DFT results

Ge₂ON₂ (Cmc2₁, No. 36) by DFT-r2SCAN → rate of change of the top mode's frequency with pressure 2.5 cm-1/GPa, mode Grüneisen parameter of the highest-frequency phonon 0.23, lowest mode Grüneisen parameter γ_i, excluding modes below 50 cm-1 -0.3, K_0 85 GPa